{"formula": "monoclinic Fe3MnTe4", "sg": "Cm, no. 8", "xc": "DFT-r2SCAN", "sizes of spin moments (with spin-orbit coupling, Mn) [μB]": 3.87, "sizes of spin moments (with spin-orbit coupling, Fe) [μB]": 3.26}